Simulation summary

Crystal; Space group; Functional; Plasma frequency [eV]; Rms Fermi velocity [×10⁵ m/s]; Resistivity times mean free path [×10⁻¹⁶ Ω m²]; Lowest plasma frequency [eV]; Highest plasma frequency [eV]; Resistivity times mean free path along best axis [×10⁻¹⁶ Ω m²]
Ge₂PdZr₆; P-62m, no. 189; r²SCAN; 2.94; 2.78; 17.0; 1.90; 4.33; 8.34
GaHfZr; Fmmm, no. 69; r²SCAN; 3.89; 3.74; 13.3; 3.02; 4.94; 9.16